Al₂CuRbTe₄ (Ama2) by r²SCAN+rVV10 -> total spin moment 0.00 μB/formula unit
Y₂H₃ (F4̄3m) by r2SCAN -> total spin moment 0.7 μB/formula unit
Mn3Fe2Si3 (P63/mcm) by r2SCAN -> total spin moment 12.92 μB/formula unit
Ir₂MnV (P4/mmm) by r2SCAN (remark: doubtful; other calculations of this phase find no net moment) -> total spin moment 1.93 μB/formula unit
MnNbSe3 (P21/m) by HSE06 -> total spin moment 0.00 μB/formula unit
L21 InCu₂Ho by r2SCAN (remark: 4f moments left out) -> total spin moment 0.00 μB/formula unit
cubic VBaO₃ by PBE -> total spin moment 0.00 μB/formula unit
Ni₂FeMn (Pmmm) by PBEsol (remark: not the ground state) -> total spin moment 4.86 μB/formula unit
TaMnSe₃ (P2₁/m) by rVV10 -> total spin moment 0.00 μB/formula unit
cubic perovskite KMnF3 (Pm-3m) by BLYP (remark: in its own antiferromagnetic order) -> total spin moment 0.00 μB/formula unit
Nb₂CaO₄ (Cmcm) by r2SCAN (remark: the magnetic order is undecided) -> total spin moment 0.27 μB/formula unit
GdNaGe₃₈Se₈S₃₂ (P1) by r2SCAN (remark: the magnetic order is undecided) -> total spin moment 7.00 μB/formula unit
AlAg₅Co₂ (P4mm) by PBEsol (remark: another spin order may be lower) -> total spin moment 1.72 μB/formula unit
SnPtTe (Pca2₁) by r²SCAN+rVV10 -> total spin moment 0.00 μB/formula unit
Fe₁₁Si₅ (Pm3̄m) by MS-PBEl -> total spin moment 12.01 μB/formula unit
Ba6AgGa2 (Immm) by r2SCAN -> total spin moment 1.32 μB/formula unit